Calculated properties

Ca₂NiAu₃Ga₄ in P4̄m2, No. 115 ((100) in-plane biaxial strain of +3.6%) was studied in HISS, where its average in-plane normal stress (+ tensile, − compressive) equals 2.795 GPa.